First-principles data

Calculations on HgBi2 (No. 164) with r2SCAN+rVV10 yield an average on-site IFC (Hg) of 31 N/m and an average on-site IFC (Bi) of 68 N/m.
Calculations on FeNbF6 (No. 2) with r2SCAN+U yield an average on-site IFC (Fe) of 181 N/m, an average on-site IFC (Nb) of 526 N/m and an average on-site IFC (F) of 116 N/m.
Calculations on C6H4KN3O3S (No. 19) with r2SCAN+rVV10 yield an average on-site IFC (K) of 37 N/m, an average on-site IFC (C) of 768 N/m, an average on-site IFC (O) of 368 N/m, an average on-site IFC (N) of 745 N/m, an average on-site IFC (H) of 228 N/m and an average on-site IFC (S) of 1184 N/m.
With r2SCAN, we obtain for DyMoO4F (P21/c) an average on-site IFC (Dy) of 223 N/m, an average on-site IFC (Mo) of 946 N/m, an average on-site IFC (O) of 265 N/m and an average on-site IFC (F) of 106 N/m.